DFT results

Formula; Symmetry; Theory; Remark; Heat of formation [eV per atom]; experiment
Ba3PbFe2O9; P-3m1; r²SCAN+U; -; -2.09; -
AgCu5Br12; P-1; r²SCAN+U+rVV10; -; -0.42; -
KNaLi2Se2; P4mm; DFT-LDA; doubtful: it includes the strain energy of another functional's geometry; -1.22; -
alpha-WB; -; BLYP; -; -0.20; formation enthalpy = -63 kJ/mol (α, tetragonal Bg α-MoB-type, 298 K)
CoHfF6; R-3; r²SCAN+U; -; -3.43; -
PtNiSi; P42/mmc; r²SCAN+rVV10; -; -0.56; -
LaIr2; Fd-3m; revTPSS; -; -0.65; -
Sr2Ag4AuGa3; P-4m2; r²SCAN; -; -0.31; -
Sr4CaAl9; R-3m; r²SCAN; -; -0.28; -
RaAm(CO3)2F; R-3m; r²SCAN; -; -2.54; -
AgI2Cl4; Imm2; r²SCAN+rVV10; -; -0.33; -
ZrMoO4; P-1; r²SCAN; -; -2.80; -